First-principles data

Task: estimate the DFT-PBEsol result for PtAlGe (space group F-43m).
Answer: shear modulus 31 GPa and Young's modulus 87 GPa

Q: What does DFT (r2SCAN) give for KVO2(SeO4)·H2O (space group P21/c)?
A: The shear modulus is 19.1 GPa, the Young's modulus is 49.2 GPa, the Poisson ratio is 0.29, the density is 3.16 g/cm³, the hydrostatic bulk modulus is 37.4 GPa and the universal anisotropy index is 0.81.

Task: estimate the DFT (r2SCAN) result for Hf4CaN6 (space group Cmcm).
Answer: shear modulus 117 GPa, Young's modulus 292 GPa, Poisson ratio 0.25, density 10 g/cm³, hydrostatic bulk modulus 193 GPa and universal anisotropy index 0.47

Q: What does DFT (r2SCAN) give for Al4PdMn3 (space group Pmmm)?
A: The shear modulus is 69.3 GPa, the Young's modulus is 171 GPa, the Poisson ratio is 0.24, the density is 5.64 g/cm³, the hydrostatic bulk modulus is 106 GPa and the universal anisotropy index is 1.7.

Task: estimate the DFT (r2SCAN) result for AlInMgS4 (space group I-4).
Answer: shear modulus 19.1 GPa, Young's modulus 49.3 GPa, Poisson ratio 0.29, density 2.90 g/cm³, hydrostatic bulk modulus 38.8 GPa and universal anisotropy index 1.6

Q: What does r2SCAN+U give for Nb2Ti3FeO12 (space group Pmna)?
A: The shear modulus is 87 GPa and the Young's modulus is 226 GPa.

Q: What does DFT (r2SCAN) give for double perovskite MoFeCa2O6?
A: The shear modulus is 84 GPa and the Young's modulus is 216 GPa.

Task: estimate the DFT (r2SCAN) result for Ru2Sr5O9 (space group I4/mmm).
Answer: shear modulus 75 GPa and Young's modulus 191 GPa

Task: estimate the DFT (r2SCAN) result for InY4N5 (space group C2/m).
Answer: shear modulus 109 GPa and Young's modulus 268 GPa

Task: estimate the r2SCAN+rVV10 result for LiRbS (space group P4/nmm).
Answer: shear modulus 17 GPa and Young's modulus 43 GPa

Q: What does DFT (r2SCAN) give for CaAg10Zn2 (space group Fmmm)?
A: The shear modulus is 25 GPa and the Young's modulus is 68 GPa.

Task: estimate the DFT (r2SCAN) result for CaPdF6 (space group P-31c).
Answer: shear modulus 14.3 GPa, Young's modulus 36.1 GPa, Poisson ratio 0.27, density 3.84 g/cm³, hydrostatic bulk modulus 24.4 GPa and universal anisotropy index 3.6
When CaPdF6 (LiSbF6 type, R-3) is measured, the density is 3.8 g/cm³ (direct density measurement).

Q: What does r2SCAN+U give for Mo16Y15PrO48 (space group Cm)?
A: The shear modulus is 71 GPa and the Young's modulus is 189 GPa.

Q: What does r2SCAN+U give for V2Ni2O7 (space group P2_1/c)?
A: The shear modulus is 58 GPa and the Young's modulus is 150 GPa.

Task: estimate the r2SCAN+U result for W2Gd2O9 (space group P2_1/c).
Answer: shear modulus 58 GPa and Young's modulus 153 GPa

Q: What does DFT (r2SCAN) give for Sc2CuZn3 (space group Pmm2)?
A: The shear modulus is 53.0 GPa, the Young's modulus is 133 GPa, the Poisson ratio is 0.25, the density is 5.81 g/cm³, the hydrostatic bulk modulus is 86.9 GPa and the universal anisotropy index is 0.32.

Q: What does DFT (r2SCAN) give for Ni3Co3Ta2 (space group Pmmm)?
A: The shear modulus is 127 GPa, the Young's modulus is 326 GPa, the Poisson ratio is 0.28, the density is 12.5 g/cm³, the hydrostatic bulk modulus is 251 GPa and the universal anisotropy index is 0.41.

Q: What does DFT (r2SCAN) give for Au6AgGe (space group P4/mmm)?
A: The shear modulus is 7.3 GPa, the Young's modulus is 21.4 GPa, the Poisson ratio is 0.47, the density is 16.1 g/cm³, the hydrostatic bulk modulus is 131 GPa and the universal anisotropy index is 1.3.

Q: What does DFT (r2SCAN) give for Zn5Sr2Si3 (space group P4mm)?
A: The shear modulus is 50.0 GPa, the Young's modulus is 121 GPa, the Poisson ratio is 0.21, the density is 5.10 g/cm³, the hydrostatic bulk modulus is 69.6 GPa and the universal anisotropy index is 0.06.

Task: estimate the DFT (r2SCAN) result for Sc2PdGe3 (space group Cm).
Answer: shear modulus 27.9 GPa, Young's modulus 76.5 GPa, Poisson ratio 0.37, density 6.41 g/cm³, hydrostatic bulk modulus 98.5 GPa and universal anisotropy index 4.0

Task: estimate the DFT (r2SCAN) result for Rh4InSe8 (space group F-43m).
Answer: shear modulus 12.7 GPa, Young's modulus 35.8 GPa, Poisson ratio 0.41, density 6.45 g/cm³, hydrostatic bulk modulus 64.9 GPa and universal anisotropy index 0.17

Q: What does DFT (r2SCAN) give for TiAg2BaS4 (space group I222)?
A: The shear modulus is 14.7 GPa, the Young's modulus is 39.3 GPa, the Poisson ratio is 0.34, the density is 4.54 g/cm³, the hydrostatic bulk modulus is 39.7 GPa and the universal anisotropy index is 0.43.

Q: What does r2SCAN+rVV10 give for PtP2O6F2 (space group P-3)?
A: The shear modulus is 29.0 GPa, the Young's modulus is 68.4 GPa, the Poisson ratio is 0.18, the density is 4.80 g/cm³, the hydrostatic bulk modulus is 30.6 GPa and the universal anisotropy index is 2.0.

Q: What does r2SCAN+rVV10 give for Ba4PbBi5 (space group C2/m)?
A: The shear modulus is 18 GPa and the Young's modulus is 46 GPa.

Q: What does r2SCAN+rVV10 give for GdKGeS4 (space group P2_1)?
A: The shear modulus is 17.2 GPa, the Young's modulus is 43.0 GPa, the Poisson ratio is 0.25, the density is 3.76 g/cm³, the hydrostatic bulk modulus is 27.6 GPa and the universal anisotropy index is 1.0.

Q: What does r2SCAN+rVV10 give for CuGeAsTe (space group I2_12_12_1)?
A: The shear modulus is 34 GPa and the Young's modulus is 87 GPa.

Task: estimate the DFT (r2SCAN) result for Cu2PtLa8 (space group C2/m).
Answer: shear modulus 11.4 GPa, Young's modulus 31.4 GPa, Poisson ratio 0.37, density 7.21 g/cm³, hydrostatic bulk modulus 41.7 GPa and universal anisotropy index 2.3

Task: estimate the r2SCAN+U result for Cu6Cs4O5 (space group P-62c).
Answer: shear modulus 9 GPa and Young's modulus 24 GPa

Task: estimate the DFT (r2SCAN) result for Au2LaO4 (space group C2/c).
Answer: shear modulus 40.8 GPa, Young's modulus 112 GPa, Poisson ratio 0.37, density 10 g/cm³, hydrostatic bulk modulus 140 GPa and universal anisotropy index 0.79

Task: estimate the DFT (r2SCAN) result for GaYbGe (space group P6_3/mmc).
Answer: shear modulus 37.0 GPa, Young's modulus 92.1 GPa, Poisson ratio 0.24, density 8.31 g/cm³, hydrostatic bulk modulus 54.0 GPa and universal anisotropy index 1.6

Q: What does DFT (r2SCAN) give for sillimanite (Al2SiO5) (space group Pnma)?
A: The shear modulus is 94.3 GPa, the Young's modulus is 239 GPa, the Poisson ratio is 0.27, the density is 3.24 g/cm³, the hydrostatic bulk modulus is 169 GPa and the universal anisotropy index is 0.42.
As measured, it has a shear modulus of 95.1 GPa (sillimanite, single crystal, Voigt average of single-crystal stiffnesses, Brillouin scattering), a Young's modulus of 236 GPa (sillimanite, single crystal, isotropic average), a Poisson's ratio of 0.271 (sillimanite, single crystal, 298 K, Hill average from single-crystal elastic constants, Brillouin scattering), a density of 3.247 g/cm³ (sillimanite, theoretical density) and a bulk modulus of 171 GPa (sillimanite, 300 K).

Q: What does DFT-PBEsol give for AlGa4Co (space group I4/mcm)?
A: The shear modulus is 41 GPa and the Young's modulus is 109 GPa.